DFT results

MgIn2SnAs4H [Cm, no. 8], spin polarisation off by r²SCAN -> calculated least direct gap 0.82 eV